Simulation summary

Calculations on AgBiO6Te (P-31c) with DFT-r2SCAN yield a K_0 of 79 GPa.